Calculated properties

CaRuSi [P4/nmm] was studied in r2SCAN+rVV10, where its net moment per formula unit equals 0.00 μB. Ca2BN2Br [R-3m] was studied in GGA-PBE, where its magnetic moment per formula unit equals 0.00 μB. Within r²SCAN, LiBa2Cu3O6 [No. 69] is found to have a total magnetic moment of 0.00 μB/formula unit. CoPd4Ni2Cu [No. 99] was studied in LDA (remark: another spin order may be lower), where its total spin moment equals 4.45 μB per formula unit. Within r²SCAN, BaCoO2 [No. 64] is found to have a total spin moment of 0.00 μB/formula unit. Within r2SCAN+rVV10, IrSb2O5 [No. 59] is found to have a total spin moment of 0.00 μB per formula unit. eulytite (Bi4Si3O12) was studied in HSE, where its magnetic moment equals 0.00 μB per formula unit. rocksalt UAs was studied in r²SCAN (remark: another spin order may be lower), where its magnetic moment equals 2.75 μB/formula unit. TiFe2ZnC2 [No. 194] was studied in r²SCAN, where its magnetic moment per formula unit equals 0.00 μB. Within GGA-PBEsol, MgMnCoPt [No. 216] (remark: another spin order may be lower) is found to have a net magnetic moment of 4.16 μB/formula unit. Na5NiSO2 [No. 123] was studied in r²SCAN (remark: other calculations of this phase find no net moment), where its magnetic moment equals 1.00 μB/formula unit. Sn4O(PO4)2 [I-4] was studied in r²SCAN, where its total spin moment per formula unit equals 0.00 μB. Within r²SCAN, Y3Ni2B2N3 [No. 139] is found to have a total magnetic moment per formula unit of 0.00 μB. Within r²SCAN, RbAlTiO4 [No. 173] is found to have a net moment of 0.00 μB/formula unit. TiGeVO6 [P42nm] was studied in r2SCAN+U, where its net moment equals 0.00 μB/formula unit. RbKTe [No. 194] was studied in r2SCAN+rVV10, where its net moment equals 0.00 μB/formula unit. LaSiC6 [No. 10] was studied in r2SCAN+D4, where its total spin moment equals 0.00 μB per formula unit. MnHgF2 [No. 12] was studied in MGGAC, where its magnetic moment equals 0.00 μB per formula unit. Within r2SCAN+rVV10, CrAu5 [No. 123] (remark: not the ground state) is found to have a magnetic moment per formula unit of 4.04 μB. Within r²SCAN, HfFeSi [No. 62] is found to have a total magnetic moment of 2.00 μB/formula unit. Within GGA-PBEsol, CoNiPd [No. 44] (remark: another spin order may be lower) is found to have a net moment per formula unit of 2.82 μB. Sm6MoTe2 [P-62m] was studied in r²SCAN (remark: 4f moments left out), where its net moment equals 1.69 μB/formula unit. Within r²SCAN, NaRhSn2 [No. 63] is found to have a total spin moment per formula unit of 0.00 μB. Fe8Zn [No. 139] was studied in r2SCAN+rVV10, where its total spin moment equals 21.04 μB/formula unit. Within r²SCAN, Li2SrV2O7 [No. 63] is found to have a M_tot per f.u. of 0.00 μB. Within r2SCAN+rVV10, Na3LaNp2Se6 [No. 12] is found to have a net moment per formula unit of 8.00 μB. Within r²SCAN, LiLaMn2O6 [No. 26] (remark: other calculations of this phase find no net moment) is found to have a total magnetic moment of 6.0 μB per formula unit. Within GGA-PBE, Pb7S2I3Br7 [No. 6] is found to have a magnetic moment of 0.00 μB per formula unit. Within GGA-PBEsol, L11 NiCu [No. 166] is found to have a net moment of 0.00 μB/formula unit. Within r²SCAN, Li3TaO4 [No. 13] is found to have a magnetic moment per formula unit of 0.00 μB. MnRh [Pm-3m] was studied in optB88-vdW (remark: other calculations of this phase find no net moment), where its total magnetic moment per formula unit equals 4.06 μB. Within r²SCAN, Lu2Y2AgAu3 [No. 119] is found to have a magnetic moment per formula unit of 0.00 μB.